First-principles data

crystal & symmetry & functional & cell volume V (Z = 1) [Å³] \\
\hline
FeMnNiPd & Pmmm, No. 47 & PBEsol & 49.61 \\